r²SCAN gives BaLa5Te8 in I-4 an elastic tensor component C33 of 92.78 GPa, an elastic tensor component C44 of 21.26 GPa, a Poisson's ratio (Voigt–Reuss–Hill average) of 0.283, an isotropic aggregate VP of 3.514 km/s, a S-wave velocity of the polycrystalline material of 1.934 km/s and a Debye temperature ΘD from the average sound velocity of 198.4 K.

PBEsol predicts that YRu2In2C in P4/mmm has an elastic tensor component C33 of 191.9 GPa, an elastic tensor component C44 of 64.44 GPa, an orientationally averaged unscreened plasma frequency of 3.538 eV, an in-plane Drude plasma frequency of 3.240 eV, a free-carrier plasma energy in the c direction of 4.068 eV and an orientationally averaged ρλ figure of merit of 14.84 10⁻¹⁶ Ω m².

PBEsol gives scheelite LiGdF4 an elastic tensor component C33 of 154 GPa, an elastic tensor component C44 of 36.2 GPa and an elastic tensor component C66 of 22.8 GPa.

r²SCAN predicts that Ti3AlN2 MAX phase has an elastic tensor component C33 of 352.7 GPa, an elastic tensor component C44 of 142.3 GPa, a Poisson's ratio (Voigt–Reuss–Hill average) of 0.214, an isotropic aggregate VP of 8.982 km/s, a S-wave velocity of the polycrystalline material of 5.417 km/s and a Debye temperature ΘD from the average sound velocity of 782.2 K.

HSE06 gives LaPt3B in P4mm an elastic tensor component C33 of 258.0 GPa, an elastic tensor component C44 of 55.29 GPa, a Poisson's ratio (Voigt–Reuss–Hill average) of 0.337, an isotropic aggregate VP of 4.239 km/s, a S-wave velocity of the polycrystalline material of 2.104 km/s and a Debye temperature ΘD from the average sound velocity of 275.4 K.

PBEsol predicts that LuScAs2O8 in I-4m2 has an elastic tensor component C33 of 348.1 GPa, an elastic tensor component C44 of 74.97 GPa, a Poisson's ratio (Voigt–Reuss–Hill average) of 0.303, an isotropic aggregate VP of 6.460 km/s, a S-wave velocity of the polycrystalline material of 3.437 km/s and a Debye temperature ΘD from the average sound velocity of 498.8 K.

r²SCAN+rVV10 predicts that BeTe in F-43m has an elastic tensor component C33 of 103 GPa, an elastic tensor component C44 of 53.0 GPa and an elastic tensor component C66 of 53.0 GPa.

Measurements on AgCl (Fm-3m) find a C44 of 6.2 GPa (295 K). optB86b-vdW gives rock-salt AgCl in Fm-3m an elastic tensor component C33 of 72.8 GPa, an elastic tensor component C44 of 4.5 GPa and an elastic tensor component C66 of 4.5 GPa.